DFT results

r²SCAN predicts that Sr2PtCuIn4 (Amm2) has a bulk elastic modulus of 52 GPa.
r²SCAN+D3, Reuss's bound, as under hydrostatic pressure predicts that MnSiO$_3$ (P2$_1$/c, No. 14) (remark: D3 may have made this false) has a bulk elastic modulus of 75 GPa. When MnSiO3 (P21/c) is measured, the bulk modulus is 102 GPa (clinopyroxene P21/c).
r²SCAN+rVV10 predicts that CdSb$_2$ (P2$_1$/c, No. 14) has a bulk elastic modulus of 38 GPa.
SevenNet-l3i5 (machine-learned potential) predicts that NbZrF$_6$ (Fm$\bar{3}$m, No. 225) has a bulk elastic modulus of 86 GPa.
r²SCAN predicts that Ge$_2$P$_2$S$_6$ (P2$_1$/c, No. 14) has a bulk elastic modulus of 20 GPa.
GGA-PBEsol predicts that AlInNa$_2$Te$_4$ (I$\bar{4}$, No. 82) has a bulk elastic modulus of 20 GPa.
r²SCAN+U gives Ba3MgFe2O9 (P-3m1) a bulk elastic modulus of 122 GPa.
r²SCAN gives LiCaCuS2 (P3m1) a bulk elastic modulus of 67 GPa.
r²SCAN predicts that GaPtLa$_2$ (Amm2, No. 38) has a bulk elastic modulus of 67 GPa.
r²SCAN+U gives CuNa$_4$O$_3$ (Immm, No. 71) a bulk elastic modulus of 49 GPa.
r²SCAN gives CuPt$_6$Mg (Fm$\bar{3}$m, No. 225) a bulk elastic modulus of 224 GPa.
MACE-MPA-0 (machine-learned potential) predicts that SrRh2Zn2 (I4/mmm) has a bulk elastic modulus of 72 GPa.
r²SCAN gives AlMn$_4$Zr$_5$ (Pmmm, No. 47) a bulk elastic modulus of 90 GPa.
GGA-PBEsol predicts that Nb2Zn (I4/mmm) has a bulk elastic modulus of 167 GPa.
r²SCAN gives ScHf4In5 (P4/mmm) a bulk elastic modulus of 99 GPa.
r²SCAN gives Ni$_6$MoTi (Pmm2, No. 25) a bulk elastic modulus of 233 GPa.